r²SCAN shifted to the HSE06 gap run on BaAl2GeS6 (space group P1) finished: onset of direct absorption at 1 per μm = 4.01 eV, theoretical onset above band gap = 0.13 eV, onset of direct absorption at 10 per μm = 4.22 eV, direct absorption at 589 nm = 0.00 per μm, efficiency of an ideal solar cell 0.5 μm thick by direct absorption = 0.0 %
r²SCAN with HSE06 band edges run on orthorhombic strontium orthogermanate (space group No. 33), O self-interstitial, growth conditions giving the lowest defect formation energy (remark: further charges may be stable) finished: formation energy with Fermi level at valence band top (charge +1) = 1.07 eV, formation energy with Fermi level at valence band top (charge 0) = 2.05 eV, formation energy with Fermi level at valence band top (charge -1) = 4.50 eV, formation energy with Fermi level at valence band top (charge -2) = 6.92 eV
DFT-r2SCAN run on cubic Sr2OsH6 (space group No. 225) finished: rms displacement along one axis at 298 K (Sr) = 0.090 Å, rms displacement along one axis at 298 K (Os) = 0.074 Å, rms displacement along one axis at 298 K (H) = 0.158 Å
vdW-DF2 run on cubic HfFeHg4 (space group No. 216) finished: density of states within about 0.2 eV of the Fermi level = 0.590 states/eV per atom, spin polarisation near the Fermi level = -0.05 %, largest spin moment on one atom = 2.753 μB
DFT-r2SCAN run on orthorhombic Mg8Cu2Zn (space group No. 71) finished: field gradient Vzz (Cu) = 0.70 ×10²¹ V/m², field gradient's asymmetry (Cu) = 0.11, quadrupole coupling size (Cu) = 3.73 MHz, highest NQR line (Cu) = 1.87 MHz, field gradient Vzz (Zn) = -2.15 ×10²¹ V/m², field gradient's asymmetry (Zn) = 0.83
HISS run on Ti2OF5 (space group Imm2), V substituting for Ti, 1 in 8 finished: net spin moment of the cell = 5 μB
HSEsol run on tetragonal Ta2NbWC4 (space group No. 99), (110) surface, film 11.1 angstroms in thickness finished: theoretical band gap = 0.0 eV
r²SCAN+U+rVV10 run on rhombohedral Na2CuMnI6 (space group No. 146) finished: formation energy = -0.8 eV per atom
DFT-r2SCAN run on La3NbO4S3 (space group Pna21) finished: hole mass (along b) = 1.9 m_e, hole mass (along a) = 3.2 m_e, hole mass (along c) = 3.2 m_e
DFT-r2SCAN run on orthorhombic La2Rh2Ir3B4 (space group No. 69) finished: states at the Fermi level = 0.27 per eV per atom
DFT-r2SCAN run on Hf8C2N3 (space group C2/m) finished: interband ε2 (3 eV) = 11, interband ε2 (5 eV) = 7.7
DFT-r2SCAN run on cubic hafnium dodecaboride (space group No. 225) finished: unscreened plasma energy of free electrons = 6.75 eV, lowest plasmon = 2.06 eV, width of clear window above plasmon = 0.00 eV, plasmonic quality −ε1/ε2 at 633 nm = 0.70, sunlight absorbed by an opaque piece = 40 %, daylight through a 10 nm film = 68 %
r²SCAN+D4 run on orthorhombic C4H10N2O2 (space group No. 62), (100) plane strained biaxially by +1.6%, remaining dimensions unchanged finished: hole mass (harmonic mean over directions) = 3.379 m_e, energy relative to the unstrained cell = 0.725 meV/atom, mean in-plane stress, positive in tension = 0.783 GPa
DFT-r2SCAN run on rhombohedral ordered In0.4Ga0.2Al0.4N (space group No. 160), [1-100] axis strained uniaxially by -1% finished: lowest optical phonon at the zone centre (negative if imaginary) = 61.80 cm⁻¹
DFT-HSE06 run on orthorhombic NaLi2GaSb2 (space group No. 26) finished: theoretical band gap = 0.4 eV
DFT-r2SCAN run on Y2AuSn (space group P21/m) finished: elastic constant (C44) = 57.5 GPa, elastic constant (C55) = 26.0 GPa, elastic constant (C66) = 49.8 GPa, elastic constant (C15) = 7.7 GPa, elastic constant (C25) = -6.0 GPa, elastic constant (C35) = 4.3 GPa